Compound  Symmetry  Method  Cell volume per atom [A^3/atom]
NbMnAl  P-62m  r2SCAN  15.9